Computed values

DFT (r2SCAN) gives trigonal BaLaMg2Sn2 (P-3m1) an orbital-resolved DOS at EF for Ba 5d (eV⁻¹ per Ba atom) of 0.66, an orbital-resolved DOS at EF for La 5d (eV⁻¹ per La atom) of 1.44, an orbital-resolved DOS at EF for La 4f (eV⁻¹ per La atom) of 0.089, an orbital-resolved DOS at EF for Sn 5s (eV⁻¹ per Sn atom) of 0.013 and an orbital-resolved DOS at EF for Sn 5p (eV⁻¹ per Sn atom) of 0.20.
DFT (r2SCAN) gives Zr6Co2Al (Immm) an orbital-resolved DOS at EF for Zr 4d (eV⁻¹ per Zr atom) of 0.95, an orbital-resolved DOS at EF for Co 3d (eV⁻¹ per Co atom) of 0.52 and an orbital-resolved DOS at EF for Al 3p (eV⁻¹ per Al atom) of 0.21.
DFT (r2SCAN) gives tetragonal B2HfNi2 (I4/mmm) an orbital-resolved DOS at EF for Hf 5d (eV⁻¹ per Hf atom) of 0.50, an orbital-resolved DOS at EF for Ni 3d (eV⁻¹ per Ni atom) of 0.68 and an orbital-resolved DOS at EF for B 2p (eV⁻¹ per B atom) of 0.26.
DFT (r2SCAN) predicts that tetragonal FePrSi (P4/nmm) has an orbital-resolved DOS at EF for Pr 5d (eV⁻¹ per Pr atom) of 0.92, an orbital-resolved DOS at EF for Fe 3d (eV⁻¹ per Fe atom) of 0.82 and an orbital-resolved DOS at EF for Si 3p (eV⁻¹ per Si atom) of 0.12.
DFT (r2SCAN) gives monoclinic Cu5GeZn (C2/c) an orbital-resolved DOS at EF for Cu 3d (eV⁻¹ per Cu atom) of 0.091, an orbital-resolved DOS at EF for Zn 3d (eV⁻¹ per Zn atom) of 0.007, an orbital-resolved DOS at EF for Ge 4s (eV⁻¹ per Ge atom) of 0.063 and an orbital-resolved DOS at EF for Ge 4p (eV⁻¹ per Ge atom) of 0.44.
DFT (r2SCAN) gives Ti5Mn (P4/mmm) an orbital-resolved DOS at EF for Ti 3d (eV⁻¹ per Ti atom) of 0.93 and an orbital-resolved DOS at EF for Mn 3d (eV⁻¹ per Mn atom) of 0.41.
DFT (r2SCAN) gives YbCuAl2 (R-3m) an orbital-resolved DOS at EF for Yb 5d (eV⁻¹ per Yb atom) of 0.59, an orbital-resolved DOS at EF for Yb 4f (eV⁻¹ per Yb atom) of 1.10, an orbital-resolved DOS at EF for Cu 3d (eV⁻¹ per Cu atom) of 0.11 and an orbital-resolved DOS at EF for Al 3p (eV⁻¹ per Al atom) of 0.31.
r2SCAN+rVV10 predicts that rhombohedral CaSb2Zr (R-3m) has an orbital-resolved DOS at EF for Ca 3d (eV⁻¹ per Ca atom) of 0.12, an orbital-resolved DOS at EF for Zr 4d (eV⁻¹ per Zr atom) of 0.37, an orbital-resolved DOS at EF for Sb 5s (eV⁻¹ per Sb atom) of 0.001 and an orbital-resolved DOS at EF for Sb 5p (eV⁻¹ per Sb atom) of 0.14.
r2SCAN+U gives cubic O7V2Yb2 (Fd-3m) an orbital-resolved DOS at EF for Yb 5d (eV⁻¹ per Yb atom) of 0.018, an orbital-resolved DOS at EF for Yb 4f (eV⁻¹ per Yb atom) of 1.59, an orbital-resolved DOS at EF for V 3d (eV⁻¹ per V atom) of 0.84 and an orbital-resolved DOS at EF for O 2p (eV⁻¹ per O atom) of 0.14.
DFT (r2SCAN) gives tetragonal AgGe2NiSr (I-4m2) an orbital-resolved DOS at EF for Sr 4d (eV⁻¹ per Sr atom) of 0.46, an orbital-resolved DOS at EF for Ni 3d (eV⁻¹ per Ni atom) of 1.00, an orbital-resolved DOS at EF for Ag 4d (eV⁻¹ per Ag atom) of 0.11, an orbital-resolved DOS at EF for Ge 4s (eV⁻¹ per Ge atom) of 0.045 and an orbital-resolved DOS at EF for Ge 4p (eV⁻¹ per Ge atom) of 0.49.
DFT (r2SCAN) predicts that tetragonal CuNb3Ru4 (I4/mmm) has an orbital-resolved DOS at EF for Nb 4d (eV⁻¹ per Nb atom) of 0.33, an orbital-resolved DOS at EF for Ru 4d (eV⁻¹ per Ru atom) of 0.18 and an orbital-resolved DOS at EF for Cu 3d (eV⁻¹ per Cu atom) of 0.081.
DFT (r2SCAN) predicts that rhombohedral Cu3Se8 (R-3) has an orbital-resolved DOS at EF for Cu 3d (eV⁻¹ per Cu atom) of 0.59 and an orbital-resolved DOS at EF for Se 4p (eV⁻¹ per Se atom) of 0.80.
DFT (r2SCAN) gives VCo4Al5 (P4/mmm) an orbital-resolved DOS at EF for V 3d (eV⁻¹ per V atom) of 0.62, an orbital-resolved DOS at EF for Co 3d (eV⁻¹ per Co atom) of 0.20 and an orbital-resolved DOS at EF for Al 3p (eV⁻¹ per Al atom) of 0.064.
DFT (r2SCAN) predicts that monoclinic C3Mn2Mo4Zn3 (C2/c) has an orbital-resolved DOS at EF for Mo 4d (eV⁻¹ per Mo atom) of 0.96, an orbital-resolved DOS at EF for Mn 3d (eV⁻¹ per Mn atom) of 0.56, an orbital-resolved DOS at EF for Zn 3d (eV⁻¹ per Zn atom) of 0.020 and an orbital-resolved DOS at EF for C 2p (eV⁻¹ per C atom) of 0.096.
DFT (r2SCAN) predicts that monoclinic Al4Y5 (P21/c) has an orbital-resolved DOS at EF for Y 4d (eV⁻¹ per Y atom) of 0.82 and an orbital-resolved DOS at EF for Al 3p (eV⁻¹ per Al atom) of 0.59.
DFT (r2SCAN) gives cubic HgPd (P213) an orbital-resolved DOS at EF for Pd 4d (eV⁻¹ per Pd atom) of 0.26 and an orbital-resolved DOS at EF for Hg 5d (eV⁻¹ per Hg atom) of 0.019.
DFT (r2SCAN) predicts that tetragonal GeHf2 (I4/mcm) has an orbital-resolved DOS at EF for Hf 5d (eV⁻¹ per Hf atom) of 0.46, an orbital-resolved DOS at EF for Ge 4s (eV⁻¹ per Ge atom) of 0.011 and an orbital-resolved DOS at EF for Ge 4p (eV⁻¹ per Ge atom) of 0.084.
DFT (r2SCAN) gives AlV4S8 (F-43m) an orbital-resolved DOS at EF for Al 3p (eV⁻¹ per Al atom) of 0.013, an orbital-resolved DOS at EF for V 3d (eV⁻¹ per V atom) of 0.57 and an orbital-resolved DOS at EF for S 3p (eV⁻¹ per S atom) of 0.052.
DFT (r2SCAN) predicts that Sr2Au3Al5 (Ibam) has an orbital-resolved DOS at EF for Sr 4d (eV⁻¹ per Sr atom) of 0.48, an orbital-resolved DOS at EF for Au 5d (eV⁻¹ per Au atom) of 0.088 and an orbital-resolved DOS at EF for Al 3p (eV⁻¹ per Al atom) of 0.42.
DFT (r2SCAN) gives monoclinic Cu3Pd6Sn (P21/m) an orbital-resolved DOS at EF for Pd 4d (eV⁻¹ per Pd atom) of 0.28, an orbital-resolved DOS at EF for Cu 3d (eV⁻¹ per Cu atom) of 0.17, an orbital-resolved DOS at EF for Sn 5s (eV⁻¹ per Sn atom) of 0.087 and an orbital-resolved DOS at EF for Sn 5p (eV⁻¹ per Sn atom) of 0.31.
DFT (r2SCAN) predicts that Ca2La3Mg2 (Cmmm) has an orbital-resolved DOS at EF for Ca 3d (eV⁻¹ per Ca atom) of 0.76, an orbital-resolved DOS at EF for La 5d (eV⁻¹ per La atom) of 1.29 and an orbital-resolved DOS at EF for La 4f (eV⁻¹ per La atom) of 0.13.
DFT (r2SCAN) predicts that orthorhombic In2Ir2NiZnZr3 (Amm2) has an orbital-resolved DOS at EF for Zr 4d (eV⁻¹ per Zr atom) of 0.78, an orbital-resolved DOS at EF for Ni 3d (eV⁻¹ per Ni atom) of 0.56, an orbital-resolved DOS at EF for Ir 5d (eV⁻¹ per Ir atom) of 0.43, an orbital-resolved DOS at EF for Zn 3d (eV⁻¹ per Zn atom) of 0.011, an orbital-resolved DOS at EF for In 5s (eV⁻¹ per In atom) of 0.027 and an orbital-resolved DOS at EF for In 5p (eV⁻¹ per In atom) of 0.51.
DFT (r2SCAN) predicts that monoclinic Ba2CFe2Si2 (C2/m) has an orbital-resolved DOS at EF for Ba 5d (eV⁻¹ per Ba atom) of 0.31, an orbital-resolved DOS at EF for Fe 3d (eV⁻¹ per Fe atom) of 0.96, an orbital-resolved DOS at EF for Si 3p (eV⁻¹ per Si atom) of 0.31 and an orbital-resolved DOS at EF for C 2p (eV⁻¹ per C atom) of 0.16.
DFT (r2SCAN) gives Ca2Pd2Sb (C2/c) an orbital-resolved DOS at EF for Ca 3d (eV⁻¹ per Ca atom) of 0.25, an orbital-resolved DOS at EF for Pd 4d (eV⁻¹ per Pd atom) of 0.21, an orbital-resolved DOS at EF for Sb 5s (eV⁻¹ per Sb atom) of 0.022 and an orbital-resolved DOS at EF for Sb 5p (eV⁻¹ per Sb atom) of 0.52.
DFT (r2SCAN) gives tetragonal La2Pd2Sb (P4/mbm) an orbital-resolved DOS at EF for La 5d (eV⁻¹ per La atom) of 0.90, an orbital-resolved DOS at EF for La 4f (eV⁻¹ per La atom) of 0.10, an orbital-resolved DOS at EF for Pd 4d (eV⁻¹ per Pd atom) of 0.18, an orbital-resolved DOS at EF for Sb 5s (eV⁻¹ per Sb atom) of 0.020 and an orbital-resolved DOS at EF for Sb 5p (eV⁻¹ per Sb atom) of 0.35.
r2SCAN+rVV10 predicts that hexagonal Bi3La10Te3 (P-62m) has an orbital-resolved DOS at EF for La 5d (eV⁻¹ per La atom) of 0.89, an orbital-resolved DOS at EF for La 4f (eV⁻¹ per La atom) of 0.091, an orbital-resolved DOS at EF for Bi 6s (eV⁻¹ per Bi atom) of 0.004, an orbital-resolved DOS at EF for Bi 6p (eV⁻¹ per Bi atom) of 0.085, an orbital-resolved DOS at EF for Te 5s (eV⁻¹ per Te atom) of 0.005 and an orbital-resolved DOS at EF for Te 5p (eV⁻¹ per Te atom) of 0.055.
DFT (r2SCAN) gives tetragonal CrFeMn2N (P4/mmm) an orbital-resolved DOS at EF for Cr 3d (eV⁻¹ per Cr atom) of 0.79, an orbital-resolved DOS at EF for Mn 3d (eV⁻¹ per Mn atom) of 0.43, an orbital-resolved DOS at EF for Fe 3d (eV⁻¹ per Fe atom) of 1.01 and an orbital-resolved DOS at EF for N 2p (eV⁻¹ per N atom) of 0.13.
DFT (r2SCAN) predicts that tetragonal Co2GaHf (P4/mmm) has an orbital-resolved DOS at EF for Co 3d (eV⁻¹ per Co atom) of 0.22, an orbital-resolved DOS at EF for Hf 5d (eV⁻¹ per Hf atom) of 0.30, an orbital-resolved DOS at EF for Ga 4s (eV⁻¹ per Ga atom) of 0.026 and an orbital-resolved DOS at EF for Ga 4p (eV⁻¹ per Ga atom) of 0.11.
DFT (r2SCAN) predicts that monoclinic Cu2FO2 (C2/c) has an orbital-resolved DOS at EF for Cu 3d (eV⁻¹ per Cu atom) of 0.16, an orbital-resolved DOS at EF for O 2p (eV⁻¹ per O atom) of 0.15 and an orbital-resolved DOS at EF for F 2p (eV⁻¹ per F atom) of 0.035.
DFT (r2SCAN) predicts that orthorhombic CuSc2Y (Pnma) has an orbital-resolved DOS at EF for Y 4d (eV⁻¹ per Y atom) of 0.60, an orbital-resolved DOS at EF for Sc 3d (eV⁻¹ per Sc atom) of 0.67 and an orbital-resolved DOS at EF for Cu 3d (eV⁻¹ per Cu atom) of 0.055.
r2SCAN+U gives rhombohedral FeLi2O8Rh3 (R-3m) an orbital-resolved DOS at EF for Fe 3d (eV⁻¹ per Fe atom) of 0.070, an orbital-resolved DOS at EF for Rh 4d (eV⁻¹ per Rh atom) of 1.35 and an orbital-resolved DOS at EF for O 2p (eV⁻¹ per O atom) of 0.27.
r2SCAN+rVV10 gives monoclinic InLa4SeTe2 (P2/m) an orbital-resolved DOS at EF for La 5d (eV⁻¹ per La atom) of 0.72, an orbital-resolved DOS at EF for La 4f (eV⁻¹ per La atom) of 0.13, an orbital-resolved DOS at EF for In 5s (eV⁻¹ per In atom) of 0.003, an orbital-resolved DOS at EF for In 5p (eV⁻¹ per In atom) of 0.58, an orbital-resolved DOS at EF for Te 5s (eV⁻¹ per Te atom) of 0.004 and an orbital-resolved DOS at EF for Te 5p (eV⁻¹ per Te atom) of 0.083.